tetragonal NiPtFe2 in I4/mmm, #139
functional: r2SCAN meta-GGA
volume of the conventional unit cell: 100.7 Å³
number of atoms in the cell: 8

tetragonal Al6PdSr in P4/mmm, #123
functional: r2SCAN meta-GGA
volume of the conventional unit cell (Z = 1): 159.8 Å³

monoclinic BaSiP2 in C2/c, #15
functional: HSE06 hybrid DFT
volume of the conventional unit cell (Z = 16): 1578 Å³

orthorhombic In2B2AsSb3 in Pmm2, #25
functional: HSE06 hybrid DFT
volume of the conventional unit cell: 193.8 Å³
number of atoms in the cell: 8